Compound & Symmetry & Method & Result \\
\hline
orthorhombic ZrI$_2$Br & Ama2, no. 40 & r²SCAN+rVV10 & Zr–Br nearest-neighbor distance 2.72 Å; Zr–I nearest-neighbor distance 2.90 Å \\
tetragonal Cs$_3$Sr$_2$F$_7$ & I4/mmm, no. 139 & r²SCAN & Sr–F nearest-neighbor distance 2.38 Å; Cs–F nearest-neighbor distance 2.85 Å \\
monoclinic Tl$_2$MoO$_4$ (thallous molybdate) & C2, no. 5 & r²SCAN & Mo–O nearest-neighbor distance 1.77 Å; Tl–O nearest-neighbor distance 2.53 Å \\
rhombohedral BaSr$_2$Zn$_2$Ge$_2$ & R-3m, no. 166 & r²SCAN+rVV10 & Zn–Ge nearest-neighbor distance 2.51 Å; Sr–Ge nearest-neighbor distance 3.30 Å; Ba–Zn nearest-neighbor distance 3.52 Å \\
tetragonal CaRh$_2$Zn$_2$B & P4/mmm, no. 123 & r²SCAN & Rh–B nearest-neighbor distance 2.06 Å; Zn–Zn nearest-neighbor distance 2.48 Å; Ca–B nearest-neighbor distance 2.79 Å \\
K2CeAg2Se4 & C2/m & r²SCAN+rVV10 & Ag–Se nearest-neighbor distance 2.62 Å; Ce–Se nearest-neighbor distance 2.88 Å; K–Se nearest-neighbor distance 3.33 Å \\
tetragonal Nb$_4$Ir$_5$Al & P4/mmm, no. 123 & r²SCAN & Ir–Al nearest-neighbor distance 2.58 Å; Nb–Ir nearest-neighbor distance 2.79 Å \\
hexagonal MnCoSi & P-62m, no. 189 & r²SCAN & Co–Si nearest-neighbor distance 2.26 Å; Mn–Si nearest-neighbor distance 2.49 Å \\
hexagonal Sc$_2$AsSe & P6$_3$/mmc, no. 194 & r²SCAN & Sc–As nearest-neighbor distance 2.67 Å; Sc–Se nearest-neighbor distance 2.82 Å \\
Y2Co5Ge4 & Fmmm & r²SCAN & Co–Ge nearest-neighbor distance 2.28 Å; Y–Ge nearest-neighbor distance 3.07 Å \\
triclinic C$_{12}$H$_{12}$Cl$_4$CuN$_2$ & P-1, no. 2 & r²SCAN+rVV10 & N–H nearest-neighbor distance 1.03 Å; H–C nearest-neighbor distance 1.08 Å; C–C nearest-neighbor distance 1.35 Å; Cu–Cl nearest-neighbor distance 2.27 Å \\
trigonal KNaMoF$_6$ & P-31c, no. 163 & r²SCAN+U & Mo–F nearest-neighbor distance 1.97 Å; Na–F nearest-neighbor distance 2.30 Å; K–F nearest-neighbor distance 2.66 Å \\